Calculated properties

DFT (r2SCAN) gives Cs4NaU3O12 in Im-3m a density of states at the Fermi level of 0.48 per eV per atom.
PET-MAD-S 1.6 (machine-learned potential) gives monoclinic TaAsP in P2/c (-0.8% [010] uniaxial strain) an E(ε) − E(0) of 0.531 meV atom⁻¹ and a uniaxial normal stress (compression negative) of -1.257 GPa.
DFT (r2SCAN) gives tetragonal CaReN2 in P4/mmm a wavelength of the reflectance dip of 690 nm and a R_min at the reflectivity dip of 46 %.
DFT (r2SCAN) gives orthorhombic VWB in Pnma a density of 12.13 g/cm3, a cohesive energy E_c of 6.81 eV per atom and a density of states at the Fermi level of 0.304 per eV per atom.
DFT (r2SCAN) predicts that hexagonal Ga2(SeO3)3 in P6_3/m (at 600 kelvin) has an a-axis lattice thermal conductivity of a single 100 nm grain of 1.5 W/m·K, a lattice thermal conductivity along the b axis within a single 100 nm grain of 1.5 W/m·K and a c-axis lattice thermal conductivity of a single 100 nm grain of 2.9 W/m·K.
hybrid DFT (HSE06) predicts that a film, in (100) orientation, of AgBS2 (~13 Å thick, indexed on the ordered crystal's axes) has an ionization energy of 6.37 eV.
r2SCAN+rVV10 predicts that P4/mmm titanium aluminide (101) deposited on I4_1md niobium arsenide (001) has a shortest interatomic distance across the interface of 2.56 angstrom.
r2SCAN shifted to the HSE06 gap predicts that monoclinic Ba3IrO6 in C2/m has a calculated absorption edge offset above E_g of 0.37 eV, a direct absorption onset at α = 10 μm⁻¹ of 2.42 eV, a direct optical absorption coefficient α at λ = 589 nm of 0.31 per μm and a limiting efficiency of a 0.5-micrometre-thick solar cell based on the direct absorption spectrum of 14.9 %.
HSE06 + spin-orbit coupling gives hole transport in tetragonal BiAsO4 in I4_1/a a Seebeck coefficient (1e+18 cm⁻³ doping, 900 K) of 775 uV/K, a Seebeck coefficient (1e+19 cm⁻³ doping, 900 K) of 577 uV/K, a Seebeck coefficient (1e+20 cm⁻³ doping, 900 K) of 379 uV/K and a Seebeck coefficient (1e+21 cm⁻³ doping, 900 K) of 188 uV/K.
HSE06 + spin-orbit coupling gives AlGaSb (Al content 18.75%)/InAlAs (In content 12.5%) grown on In0.5625Al0.4375As(001) a CBM of In0.125Al0.875As relative to Al0.1875Ga0.8125Sb of -0.243 eV, a VBM of Al0.1875Ga0.8125Sb relative to In0.125Al0.875As of 1.11 eV, a calculated energy gap of Al0.1875Ga0.8125Sb of 0.785 eV and a calculated energy gap of In0.125Al0.875As of 1.65 eV.
r2SCAN+rVV10 gives orthorhombic CrAsS3 in Pnma an rms vibrational amplitude of chromium along a single axis at T = 298 K of 0.091 angstrom, an rms vibrational amplitude of arsenic along a single axis at T = 298 K of 0.124 angstrom and an rms vibrational amplitude of sulfur along a single axis at T = 298 K of 0.102 angstrom.
DFT (r2SCAN) gives rhombohedral Ag2InSnSb2 in R3m (-2.25% strain along [0001], no Poisson relaxation) a mean density of states in a window of roughly ±0.2 eV centred on E_F of 0.351 states/eV per atom, an E(ε) − E(0) of 2.965 meV atom⁻¹ and a uniaxial normal stress (compression negative) of -1.692 GPa.
DFT (r2SCAN) predicts that orthorhombic Ca2MnAlS5 in Cmc2_1 has a calculated min. direct gap of 0.11 eV.
DFT (r2SCAN) gives a Heusler Ru2TiSn(100) slab in Fm-3m (half a layer of Ru termination above TiSn) an outward relaxation of surface Ru atoms relative to the slab center of -0.27 angstrom.
CHGNet 0.3.0+D3(BJ) (machine-learned potential) predicts that trigonal BaTiWO6 in P312 has a compression modulus of 75 GPa.
a dielectric-dependent hybrid + spin-orbit coupling gives Sr0.5Pb0.5Hf0.25Ti0.75O3/lanthanum scandate grown on La0.5Y0.5Al0.25Sc0.75O3(001) (remark: this method failed a lab check: barrier for electrons) a CBM of LaScO3 relative to Sr0.5Pb0.5Hf0.25Ti0.75O3 of 2.694 eV.